Calculated properties

compound & symmetry & method & formation energy [eV per atom] \\
\hline
NiPdAu & Cmcm & r2SCAN meta-GGA & 0.00 \\